compound, space group, system, theory, remark, formation energy with Fermi level in mid gap [eV]
CaSrNF, "R3m, #160", "Ca vacancy (V_Ca), under the most favorable growth conditions for the defect", r2SCAN with HSE06 band edges, -, 3.10
CdAg2GeTeSe3, "Cm, #8", "Ge vacancy (V_Ge), under the most favorable growth conditions for the defect", r2SCAN+rVV10 with HSE06 band edges, further charges may be stable, 2.16
delafossite RhAgO2, -, "F substitutional on O (F_O), under the most favorable growth conditions for the defect", r2SCAN with HSE06 band edges, further charges may be stable, 1.34
Al3GaN4, "Pmn2_1, #31", "N antisite on the Al site (N_Al), 2a position (0, 0.83, 0.5), optimal growth conditions for forming this defect", r2SCAN with HSE06 band edges, -, 9.14
Mg2Pt3O8, C2/m, "Mg vacancy, in equilibrium with the phases into which the crystal would decompose", r2SCAN with HSE06 band edges, further charges may be stable, 1.35
Pb4O(BO3)(PO4), P21/c, "O vacancy, site 4e at 0.21 0.72 0.16, in the growth that favours it most", r2SCAN with HSE06 band edges, further charges may be stable, 0.64
α-V2Zn2O7, -, "Zn interstitial (Zn_i), under the most favorable growth conditions for the defect", r2SCAN with HSE06 band edges, further charges may be stable, -0.32
tetragonal WBaO4, -, "O vacancy (V_O), under the most favorable growth conditions for the defect", r2SCAN with HSE06 band edges, further charges may be stable, 1.29
WRb2O4, "C2/m, #12", "O vacancy (V_O), 4i site, fractional coordinates 0.17, 0, 0.63, growth regime where this defect forms most readily", r2SCAN with HSE06 band edges, -, 1.15
CuMgP, "Pnma, #62", "Mg vacancy (V_Mg), under the most favorable growth conditions for the defect", r2SCAN with HSE06 band edges, -, 0.44
wurtzite-derived Mg2SbN3, -, "Mg vacancy (V_Mg), equilibrated with the crystal's decomposition phases", r2SCAN with HSE06 band edges, further charges may be stable, 3.89
PtNa2H6, "Fm-3m, #225", "Ca substitutional on Na (Ca_Na), equilibrated with the crystal's decomposition phases", r2SCAN with HSE06 band edges, -, -1.18
CdS, P63mc, "Ag on Cd's site, site 2b at 1/3 2/3 0.25, in the growth that favours it most", r2SCAN+rVV10 with HSE06 band edges, further charges may be stable, 0.70
SnTiO4, "Cm, #8", "F substitutional on O (F_O), 2a position (0.12, 0, 0.78), optimal growth conditions for forming this defect", r2SCAN with HSE06 band edges, further charges may be stable, -1.01
BeCd3Se4, "P-43m, #215", "Se antisite on the Cd site (Se_Cd), under the most favorable growth conditions for the defect", r2SCAN+rVV10 with HSE06 band edges, -, 1.31
AlYSr2Te5, "Cmc2_1, #36", "Al vacancy (V_Al), under the most favorable growth conditions for the defect", r2SCAN+rVV10 with HSE06 band edges, -, 1.07
RhNbGe, "F-43m, #216", "interstitial H (H_i), under the most favorable growth conditions for the defect", r2SCAN with HSE06 band edges, -, 1.28
TbSF, "P4/nmm, #129", "N substitutional on S (N_S), under the most favorable growth conditions for the defect", r2SCAN with HSE06 band edges, -, 2.22
YP5, P21/m, "C on P's site, site 4f at 0.38 0.59 0.05, in the growth that favours it most", r2SCAN with HSE06 band edges, -, 2.27
CaP2O6, Cc, "O vacancy, site 4a at 0.16 0.22 0.65, in the growth that favours it most", r2SCAN with HSE06 band edges, further charges may be stable, 1.32
Mg3HgS4, P-43m, "Cr on Mg's site, in the growth that favours it most", r2SCAN with HSE06 band edges, further charges may be stable, 1.32
CdCON2H4Cl2, "P-1, #2", "S substitutional on Cl (S_Cl), chemical potentials from equilibrium with the compound's decomposition products, position 2i, (x, y, z) = (0.19, 0.69, 0.99)", r2SCAN+rVV10 with HSE06 band edges, -, 0.83
luzonite-type Ga3InN4, -, "N vacancy (V_N), equilibrated with the crystal's decomposition phases", r2SCAN with HSE06 band edges, -, 1.36
TiGeO4, "P2_1/c, #14", "Pm substitutional on Ti (Pm_Ti), under the most favorable growth conditions for the defect", r2SCAN with HSE06 band edges, further charges may be stable, 3.23